Calculated properties

Experiment gives AlSb (zincblende, F-43m) a surface electron affinity of 3.65 eV. At the HSE06 level, wurtzite aluminium antimonide(10-10) surface (terminated by AlSb over AlSb, from the bulk band edges) shows a surface electron affinity (EA) of 3.47 eV. At the PBEsol+D3+SOC level, a two-dimensional (2D) nanosheet of ordered In0.5Ga0.5S0.75Se0.25 (space group Cm) (thickness 1 layer) (remark: doubtful) shows a surface electron affinity (EA) of 4.37 eV. At the r2SCAN+U level, LuTiO3 perovskite(100) surface (terminated by 2 O over Lu, from the bulk band edges) shows a surface electron affinity (EA) of 2.26 eV. At the r²SCAN level, KZn(BH4)Cl2(10-1) surface (space group P2_1/m) (terminated by Cl over H and ZnBH2, from the bulk band edges) shows a surface electron affinity (EA) of 2.72 eV. According to HSE06, LuCuO2(10-11) surface (space group P6_3/mmc) (terminated by a half-occupied layer of Lu over O, from the bulk band edges) has a surface electron affinity (EA) of 0.04 eV. At the r2SCAN+U level, BaCaVO(PO4)2(100) surface (space group P2_1/c) (terminated by a half-occupied layer of O over a half-occupied layer of O and O, from the bulk band edges) shows a surface electron affinity (EA) of 4.75 eV. Measurements on Al2O3 (phase not stated) find a surface electron affinity of 1.92 eV. At the LDA level, theta-aluminum(III) oxide(100) surface (space group C2/m) (thickness t = 11.5 Å) shows a surface electron affinity (EA) of 2.56 eV. At the HSE06 level, the (100) surface of Ba4Hf3TiO12 (space group Amm2) (ending in BaO over HfO2, BaO, HfO2, BaO and HfO2, from the bulk band edges) shows a surface electron affinity (EA) of 0.07 eV. According to HSE06, the (0001) surface of hexagonal Ge2Sb2Te5 (space group P-3m1) (ending in Te over Sb, from the bulk band edges) has a surface electron affinity (EA) of 4.04 eV. According to r²SCAN, a (010) slab of SrVO2(PO4) (space group P2_1/c) (terminated by O over Sr, O and O, from the bulk band edges) has a surface electron affinity (EA) of 4.15 eV. At the r2SCAN-L level, a neutral Vac_Se center (site 1 of 3) in a sheet of ordered W0.5Mo0.5S0.5Se1.5 (simulation box of 36 atoms) (remark: doubtful) shows an electron affinity (EA) of 4.50 eV. According to r²SCAN, monoclinic Y4Al2O9(001) surface (terminated by a half-occupied layer of O over O, Y, Y, O, O, Al, AlO3, Y, Y, O, O, O, O, Y, Y, AlO3, Al, O, O, Y, Y, O and 2 O, from the bulk band edges) has a surface electron affinity (EA) of 1.14 eV.